{"compound": "Pt3W2MoNb6", "space_group": "Immm", "method": "PET-OMat-S (machine-learned potential)", "volume of the unit cell [Å³]": 409.6, "number of atoms in the cell": 24, "volume per atom [Å³]": 17.07}
{"compound": "C6H3Cl3", "space_group": "C2/c", "method": "r2SCAN+D3(BJ)+SOC", "volume of the unit cell (48 atoms) [Å³]": 694.2}
{"compound": "CuNb2C MAX phase", "method": "MS-B86bl", "volume of the unit cell [Å³]": 111.2, "number of formula units Z": 2}
{"compound": "HgZnAu4Ge2S8", "space_group": "Pm", "method": "PET-OMAD-S (machine-learned potential)", "volume of the unit cell [Å³]": 343.2, "number of formula units Z": 1}
{"compound": "Cd2GeSiN4", "space_group": "Pc", "method": "SevenNet-0 (machine-learned potential)", "volume of the unit cell [Å³]": 205.9, "number of formula units Z": 2, "volume per atom [Å³]": 12.87}
{"compound": "FeSi-type RuSi", "space_group": "P213", "method": "vdW-DF-cx", "volume of the unit cell [Å³]": 105.2, "number of formula units Z": 4}
{"compound": "Ga2Co6N", "space_group": "I4/mmm", "method": "r²SCAN", "volume of the unit cell [Å³]": 190.8, "number of formula units Z": 2}
{"compound": "Zn6Pt2Ir", "space_group": "C2/m", "method": "r²SCAN", "volume of the unit cell (18 atoms) [Å³]": 252.7}
{"compound": "rock-salt SrO", "method": "r2SCAN+rVV10", "volume of the unit cell [Å³]": 135.8, "number of formula units Z": 4}
{"compound": "CuCe2O4", "space_group": "I4/mmm", "method": "PBEsol", "volume of the unit cell [Å³]": 180.7, "number of atoms in the cell": 14, "volume per atom [Å³]": 12.91}
{"compound": "HeAl8", "space_group": "Fm-3m", "method": "r²SCAN", "volume of the unit cell [Å³]": 560.2, "number of formula units Z": 4}
{"compound": "BeLi2F4", "space_group": "Pnma", "method": "r2SCAN+rVV10", "volume of the unit cell (28 atoms) [Å³]": 248.6, "volume per atom [Å³]": 8.880}
{"compound": "Na2Ba2(O2)3", "space_group": "I213", "method": "r²SCAN", "volume of the unit cell (Z = 4) [Å³]": 608.4}
{"compound": "Y3LaTe4F4", "space_group": "P2/m", "method": "PBEsol", "volume of the unit cell [Å³]": 293.7, "number of atoms in the cell": 12}
{"compound": "SnZnNi", "space_group": "P4/nmm", "method": "r²SCAN", "volume of the unit cell (6 atoms) [Å³]": 98.10}
{"compound": "ReW2NbS8", "space_group": "Pmm2", "method": "rev-vdW-DF2", "volume of the unit cell [Å³]": 214.5, "number of atoms in the cell": 12}
{"compound": "CdCuNiY", "space_group": "R3m", "method": "PBEsol", "volume of the unit cell (hexagonal axes) [Å³]": 209.7, "number of atoms in the cell": 12}
{"compound": "B2 CoAl", "space_group": "Pm-3m", "method": "r²SCAN", "volume of the unit cell [Å³]": 22.45, "number of formula units Z": 1, "volume per atom [Å³]": 11.22}
{"compound": "AlB7As8", "space_group": "Fmm2", "method": "GFN1-xTB (tight binding)", "remark": "doubtful: it relaxed to a cell whose proportions differ from the given one's by over 8%", "volume of the unit cell (64 atoms) [Å³]": 1091}
{"compound": "RuW2Ti", "space_group": "Immm", "method": "AM05", "volume of the unit cell [Å³]": 118.5, "number of formula units Z": 2, "volume per atom [Å³]": 14.82}
{"compound": "B2 TlBr", "method": "rSCAN", "volume of the unit cell [Å³]": 63.63, "number of atoms in the cell": 2}
{"compound": "Ti2LaCaO6", "space_group": "Fm-3m", "method": "r²SCAN", "volume of the unit cell (Z = 4) [Å³]": 472.9}
{"compound": "InNi2Nb", "space_group": "P4/mmm", "method": "vdW-DF-cx", "volume of the unit cell [Å³]": 59.91, "number of atoms in the cell": 4}
{"compound": "HgCdCa2Ge2", "space_group": "P-4m2", "method": "r²SCAN", "volume of the unit cell [Å³]": 143.1, "number of atoms in the cell": 6}